Simulation summary

formula; symmetry; system; method; remark; result
SnGe; P-6m2; uniaxial strain ε = -2% along [0001]; GFN1-xTB (tight binding); -; "energy relative to the unstrained cell 3.069 meV/atom; uniaxial stress, positive in tension -1.774 GPa"
Ti3Ru; Immm; (001)-plane biaxial strain: +2%, cell clamped out of plane; PET-MAD-S 1.6 (machine-learned potential); -; "energy relative to the unstrained cell 13.50 meV/atom; mean in-plane stress, positive in tension 6.823 GPa"
RuAsP; Pmn2_1; (001)-plane biaxial strain: +3%, cell clamped out of plane; GGA-PBEsol; -; "energy relative to the unstrained cell 35.99 meV/atom; mean in-plane stress, positive in tension 11.67 GPa"
Pb2MgSnTe4; R3m; +1% (11-20) biaxial strain; GGA-PBEsol; -; "energy relative to the unstrained cell 1.550 meV/atom; mean in-plane stress, positive in tension 0.788 GPa"
SnGeSi4; I-4m2; shear strain of +2.4% between the [110] and [001] directions; GFN1-xTB (tight binding); -; "energy relative to the unstrained cell 1.595 meV/atom; shear stress 0.921 GPa"
Mg2LaZn2; I4/mmm; (110)-plane biaxial strain: -3%, cell clamped out of plane; SevenNet-l3i5 (machine-learned potential); -; "energy relative to the unstrained cell 15.29 meV/atom; mean in-plane stress, positive in tension -3.804 GPa"
hexagonal Pd2Ge; P-62m; -2% biaxial strain in the (0001) plane; PET-OMat-S (machine-learned potential); -; "energy relative to the unstrained cell 1.948 meV/atom; mean in-plane stress, positive in tension -1.127 GPa"
V3FeAl2C2; P3m1; -2% (0001) biaxial strain; PET-OMat-S (machine-learned potential); -; "energy relative to the unstrained cell 10.13 meV/atom; mean in-plane stress, positive in tension -7.314 GPa"
Ba3SrNb2O9; P-3m1; -1.2% (0001) biaxial strain; PET-OMat-S+D3(BJ) (machine-learned potential); -; "energy relative to the unstrained cell 2.557 meV/atom; mean in-plane stress, positive in tension -2.163 GPa"
Hf3S5Se; Cm; shear strain of +2.25% between the [010] and [100] directions; PET-MAD-S 1.6+D3(BJ) (machine-learned potential); -; "energy relative to the unstrained cell 0.745 meV/atom; shear stress 0.459 GPa"
Hf3NbCN3; Amm2; -1.5% (001) biaxial strain; PET-OMAD-S (machine-learned potential); -; "energy relative to the unstrained cell 10.67 meV/atom; mean in-plane stress, positive in tension -10.36 GPa"
Nb4CoPtAl6; P-3m1; -2.4% (0001) biaxial strain; MACE-MPA-0 (machine-learned potential); -; "energy relative to the unstrained cell 18.32 meV/atom; mean in-plane stress, positive in tension -8.232 GPa"
SnCd3SeTe3; Amm2; shear strain of +4.5% between the [100] and [010] directions; r2SCAN-L; -; "energy relative to the unstrained cell 2.117 meV/atom; shear stress 0.411 GPa"
BaCa3Rh6Cu2; R3m; -3.6% uniaxial strain along [0001], other dimensions held; MACE-MPA-0 (machine-learned potential); -; "energy relative to the unstrained cell 12.22 meV/atom; uniaxial stress, positive in tension -6.053 GPa"
TaNi5; P-62m; uniaxial strain ε = -3% along [0001]; EAM (force field); -; "energy relative to the unstrained cell 7.038 meV/atom; uniaxial stress, positive in tension -6.133 GPa"
Ta4FeCo; I422; shear strain of +3% between the [110] and [001] directions; EAM (force field); -; "energy relative to the unstrained cell 2.331 meV/atom; shear stress 1.634 GPa"
UAu2; Cmmm; +3% (001) biaxial strain; GGA-PBEsol; doubtful; energy relative to the unstrained cell 31.04 meV/atom
TiNi2Si6; P-3m1; -3% (0001) biaxial strain; r²SCAN; doubtful; energy relative to the unstrained cell 28.07 meV/atom
AgBC4N4; P-43m; uniaxial strain ε = -1% along [001]; r²SCAN; -; "energy relative to the unstrained cell 0.028 meV/atom; uniaxial stress, positive in tension -0.047 GPa"
Cd7Se3Te4; R3m; shear strain of +3.6% between the [1-100] and [0001] directions; bond-order (force field); -; "energy relative to the unstrained cell 2.079 meV/atom; shear stress 0.582 GPa"
Pb5SnS2Te4; Pm; (100)-plane biaxial strain: -3.6%, cell clamped out of plane; GGA-PBEsol; -; "energy relative to the unstrained cell 30.92 meV/atom; mean in-plane stress, positive in tension -4.921 GPa"
GeBi4Te7; P-3m1; -3% (0001) biaxial strain; rVV10; -; "energy relative to the unstrained cell 12.92 meV/atom; mean in-plane stress, positive in tension -2.049 GPa"
ZrTa2C3; I4/mmm; -1.2% uniaxial strain along [100]; SevenNet-0 (machine-learned potential); -; "energy relative to the unstrained cell 1.622 meV/atom; uniaxial stress, positive in tension -3.662 GPa"
Ga2SSe2; Imm2; -1% (001) biaxial strain; PET-OMat-S (machine-learned potential); -; "energy relative to the unstrained cell 1.100 meV/atom; mean in-plane stress, positive in tension -0.705 GPa"